Calculated properties

## Hf3ZrPb8 (Cm, #8)
DFT-PBEsol results
conventional cell volume: 587.8 Å³
number of formula units Z: 2

## Pd2ZnTl (I4/mcm, #140)
DFT-r2SCAN results
conventional cell volume: 264.5 Å³
number of atoms in the cell: 16